{"compound": "silver niobium selenide Ag3NbSe4", "space_group": "P-43m", "system": "temperature: 300", "method": "Boltzmann equation in r²SCAN+rVV10", "mean lattice thermal conductivity at 300 K by the Boltzmann equation in r2SCAN [W/(m K)]": 1.61, "lattice thermal conductivity in its worst direction at 300 K by the Boltzmann equation in r2SCAN [W/(m K)]": 1.61, "ratio of the best direction's lattice thermal conductivity to the worst's at 300 K by the Boltzmann equation in r2SCAN": 1.00, "mean width of the phonons, as a share of their frequency, at 300 K by the Boltzmann equation in r2SCAN [%]": 2.90, "share of the lattice thermal conductivity that is tunnelling between modes at 300 K by the Boltzmann equation in r2SCAN [%]": 4.11}
{"compound": "zinc beryllium sulfide ZnBeS2", "space_group": "R3m", "system": "temperature: 300", "method": "Boltzmann equation in r²SCAN", "mean lattice thermal conductivity at 300 K by the Boltzmann equation in r2SCAN [W/(m K)]": 26.32, "lattice thermal conductivity in r2SCAN at 300 K in the worst direction [W/(m K)]": 22.7, "ratio of the best direction's lattice thermal conductivity to the worst's at 300 K by the Boltzmann equation in r2SCAN": 1.24, "mean width of the phonons, as a share of their frequency, at 300 K by the Boltzmann equation in r2SCAN [%]": 0.80, "share of the lattice thermal conductivity that is tunnelling between modes at 300 K by the Boltzmann equation in r2SCAN [%]": 0.00}